[DFT-PBEsol] scheelite-type lutetium orthovanadate: cell volume V (Z = 4) = 269.7 Å³
[DFT-PBEsol] Pb2CGe [P3m1]: unit-cell volume = 98.20 Å³, number of formula units Z = 1, volume per atom = 24.55 Å³
[r²SCAN+U] Cu2CoSiO5 [P2_1]: unit-cell volume (36 atoms) = 397.1 Å³
[DFT-PBEsol] CoAl3 [P4/mmm]: cell volume V (Z = 1) = 53.61 Å³
[GFN1-xTB (tight binding)] CuPt-ordered In2PAs [R3m]: unit cell volume (hexagonal axes) = 326.8 Å³, number of formula units Z = 3
[SevenNet-0 (machine-learned potential)] Zr2SiGeO8 [I-4m2]: cell volume V = 282.6 Å³, number of formula units Z = 2
[MS2] In4Te3 (tetraindium tritelluride) [Pnnm]: unit cell volume (28 atoms) = 877.8 Å³
[optB86b-vdW] Li2H [P-3m1]: cell volume = 34.92 Å³, number of formula units Z = 1, volume per atom = 11.64 Å³
[DFT (r2SCAN)] Pt2AuTe3 [P-3m1]: conventional cell volume = 284.3 Å³, number of formula units Z = 2
[hybrid DFT (HSE06)] AlB3PNAs2 [Cm]: unit cell volume = 202.4 Å³, number of atoms in the cell = 16, volume per atom = 12.65 Å³
[DFT (r2SCAN)] YRhSi2 [Cmcm]: cell volume (16 atoms) = 282.7 Å³
[DFT (r2SCAN)] CsRbCuAuCl6 [I-4m2]: volume of the conventional unit cell (20 atoms) = 547.7 Å³
[r²SCAN+D3(BJ)-ATM] Be3ZnTe4 [P-43m]: volume of the conventional unit cell = 189.9 Å³, number of atoms in the cell = 8
[PET-OMat-S (machine-learned potential)] RuPdSi [F-43m]: cell volume V (12 atoms) = 181.2 Å³, volume per atom = 15.10 Å³
[HSE06+D3] ZnAt2 [P-3m1]: cell volume = 106.3 Å³, number of atoms in the cell = 3, volume per atom = 35.45 Å³
[DFT (r2SCAN)] Mg2In [Pnma]: unit cell volume (Z = 4) = 269.8 Å³, volume per atom = 22.48 Å³
[SevenNet-l3i5 (machine-learned potential)] MgScCu4 [F-43m]: volume of the unit cell = 352.5 Å³, number of formula units Z = 4
[r²SCAN+U] VO2 [P21]: cell volume V (Z = 6) = 175.7 Å³
[N12] PbSnSSe [R3m]: unit cell volume (hexagonal axes, Z = 6) = 637.7 Å³
[r²SCAN+rVV10] Nd4TeSe5 [P2_1/m]: volume of the unit cell = 548.0 Å³, number of formula units Z = 2
[MACE-MPA-0 (machine-learned potential)] MgSiO3 (magnesium metasilicate) [C2/m]: volume of the unit cell (Z = 4) = 208.4 Å³
[r²SCAN+rVV10] H4Si2C2OF2 [Imm2]: unit cell volume = 235.6 Å³, number of formula units Z = 2
[DFT (r2SCAN)] calcite-type gallium borate [R-3c]: conventional cell volume (hexagonal axes) = 258.0 Å³, number of formula units Z = 6
[SevenNet-0 (machine-learned potential)] tetragonal SrHfO3 [I4/mcm]: unit cell volume (Z = 4) = 278.5 Å³, volume per atom = 13.93 Å³
[hybrid DFT (HSE06)] CeTh3O8 [R-3m]: cell volume V (hexagonal axes, 36 atoms) = 509.0 Å³
[GFN1-xTB (tight binding)] Ga4NPAs2 [R3m]: unit cell volume (hexagonal axes) = 500.6 Å³, number of atoms in the cell = 24, volume per atom = 20.86 Å³
[DFT (r2SCAN)] Na2S4O6·2H2O [C2]: volume of the conventional unit cell = 479.5 Å³, number of atoms in the cell = 36
[r²SCAN+rVV10] Cd2AuGaSe2S2 [Cm]: unit-cell volume (Z = 2) = 384.2 Å³, volume per atom = 24.01 Å³
[DFT-PBEsol] Ni3Au2Zn3 [P-4m2]: unit cell volume (Z = 1) = 104.2 Å³, volume per atom = 13.03 Å³
[optB86b-vdW] NaSi2 [P-3m1]: unit cell volume = 65.61 Å³, number of atoms in the cell = 3
[DFT (r2SCAN)] TiCoNiRh [Pmmm]: unit cell volume (Z = 1) = 50.04 Å³, volume per atom = 12.51 Å³
[DFT-PBEsol] PdAu7 [Fm-3m]: volume of the conventional unit cell = 532.9 Å³, number of atoms in the cell = 32